Computed values

| Crystal | Symmetry | System | Method | Remark | Result |
|---|---|---|---|---|---|
| CsLi2P | R-3m | - | PET-MAD-S 1.6 (machine-learned potential) | - | elastic constant C44 5.66 GPa; Poisson's ratio (Hill average) 0.228 |
| anatase (TiO2) | - | N_O–N_O complex | DFT (r2SCAN) | N_O–N_O(+6) may not be converged; a level of N_O–N_O may be missing | metastable transition level above valence band (+7/+6) -0.21 eV; metastable transition level above valence band (+6/+5) 1.05 eV |
| orthorhombic intermetallic Ca3Y3Pt4 | Amm2, no. 38 | - | DFT (r2SCAN) | - | mean Bader basin volume (Ca) 15.7 Å³; mean Bader basin volume (Y) 17.6 Å³; mean Bader basin volume (Pt) 35.0 Å³ |
| tetragonal calcium rhodium gold nitride Ca2RhAuN | P4/mmm, no. 123 | - | DFT (r2SCAN) | - | states at the Fermi level per eV per atom of its element (Ca 3d) 0.26; states at the Fermi level per eV per atom of its element (Rh 4d) 0.46; states at the Fermi level per eV per atom of its element (Au 5d) 0.031; states at the Fermi level per eV per atom of its element (N 2p) 0.27 |
| D022 HfGa3 | I4/mmm | neutral Ga vacancy, site 2b at 0 0 0.5, Ga-rich | DFT (r2SCAN) | - | formation energy 1.75 eV |
| tetragonal Rb2IF | P4/nmm, no. 129 | - | r²SCAN+rVV10 | - | energy above hull 0.0 meV/atom; cohesive energy 3.32 eV/atom; density 3.80 g/cm³; formation energy with spin-orbit coupling -2.308 eV/atom |
| monoclinic Bi2(O2)F6 | P2_1/c, no. 14 | - | DFT (r2SCAN) | - | distance to the next valence band of its spin 0.00 eV |
| monoclinic intermetallic NbV2Al2 | C2/m, no. 12 | - | DFT (r2SCAN) | - | mean interband ε2 from 800 to 2500 nm 45 |
| monoclinic Ti3NS3 | P2_1/m, no. 11 | - | DFT (r2SCAN) | - | absorption of a small sphere in water (400 to 700 nm) 19 μm²/μm³; absorption of a small sphere in water (700 to 1350 nm) 5.7 μm²/μm³ |
| Ba3CaTi2O8 | P-3m1 | - | DFT (r2SCAN) | - | gap slope with pressure 36.1 meV/GPa; calculated gap slope with log volume -2.80 eV; hydrostatic bulk modulus 77.5 GPa |
| tetragonal lanthanum palladium aluminum silicide La2Pd3Al4Si | P-4m2, no. 115 | - | DFT (r2SCAN) | - | reflectance (450 nm) 53 %; reflectance (550 nm) 57 %; reflectance (633 nm) 56 %; reflectance (650 nm) 55 % |
| trigonal Mo2VSe2Te4 | P3m1, no. 156 | - | PBEsol+DMFT | - | largest lasting moment of a d shell in the paramagnet 0.726 μB; largest instantaneous moment of a d shell 1.915 μB; mass enhancement of the quasiparticles 1.668 |
| monoclinic Sb3O4F | Cc, no. 9 | - | r²SCAN+rVV10 | elastically unstable | elastic constant (C44) 22.4 GPa; elastic constant (C55) 13.7 GPa; elastic constant (C66) -8.0 GPa; elastic constant (C15) 0.5 GPa; elastic constant (C25) -0.6 GPa; elastic constant (C35) -8.5 GPa |
| tetragonal intermetallic FeRhPd | P4/nmm, no. 129 | - | DFT (PBEsol) | - | density of states within about 0.2 eV of the Fermi level 1.092 states/eV per atom; spin polarisation near the Fermi level 2.02 %; largest spin moment on one atom 2.759 μB; magnetocrystalline anisotropy (positive for an easy axis) 0.049 meV/atom; magnetocrystalline anisotropy per volume (positive for an easy axis) 0.598 MJ/m³; orbital moment of the most magnetic element 0.060 μB |
| LiGeTaO5 | C2/c | - | hybrid DFT (HSE06) | - | calculated least direct gap 5.52 eV; density 5.63 g/cm³; energy above competing phases -19 meV/atom |
| orthorhombic CoSO4 | Cmcm, no. 63 | temperature: 600 K | r²SCAN+U | - | lattice thermal conductivity within one 100 nm grain (a) 3.6 W/(m K); lattice thermal conductivity within one 100 nm grain (b) 2.4 W/(m K); lattice thermal conductivity within one 100 nm grain (c) 2.6 W/(m K) |
| tetragonal intermetallic YbPdPtPb | P4/mmm, no. 123 | superlattice with 2/2 periodicity | MACE-MPA-0 (machine-learned potential) | - | formation energy -0.53 eV/atom |
| γ-Bi2MoO6 | - | - | DFT (r2SCAN) | - | largest shear thickness coupling k2 37.4 %; largest clamped film e31f 2.00 C/m²; largest harvesting figure 10.8 GPa |
| trigonal cobalt nickel carbide Co3Ni3C | P-3m1, no. 164 | - | DFT (r2SCAN) | the magnetic order is undecided | magnetic moment 1.10 μB/atom |
| orthorhombic intermetallic YNiZn | Pmma, no. 51 | - | DFT (r2SCAN) | - | electrons per atom (filled shells, Y 4d) 2.4; band centre from the Fermi level (filled shells, Y 4d) -2.24 eV; electrons per atom (filled shells, Ni 3d) 9.0; band centre from the Fermi level (filled shells, Ni 3d) -1.90 eV; electrons per atom (filled shells, Zn 3d) 9.9; band centre from the Fermi level (filled shells, Zn 3d) -7.24 eV |
| orthorhombic lanthanum cobalt oxide La4Co3O10 | Fmm2, no. 42 | - | r²SCAN+U | - | electrons per atom (filled shells, La 5d) 1.1; band centre from the Fermi level (filled shells, La 5d) -3.93 eV; electrons per atom (filled shells, La 4f) 0.2; band centre from the Fermi level (filled shells, La 4f) -2.98 eV; electrons per atom (filled shells, Co 3d) 7.1; band centre from the Fermi level (filled shells, Co 3d) -3.62 eV |
| orthorhombic intermetallic V4W3Al | Pmmm, no. 47 | wavelength: 633, thickness: 10 | PBEsol, from the optical spectrum | - | plasma energy of the free electrons 3.89 eV |
| trigonal niobium molybdenum gallium carbide NbMoGaC | P-3m1, no. 164 | - | DFT (r2SCAN) | - | shear modulus 105 GPa; Young's modulus 267 GPa; Poisson ratio 0.27; density 8.12 g/cm³; hydrostatic bulk modulus 195 GPa; universal anisotropy index 0.61 |
| orthorhombic sodium calcium zinc arsenide Na2CaZnAs2 | Pmc2_1, no. 26 | - | DFT (r2SCAN) | - | distance to the next valence band 0.03 eV |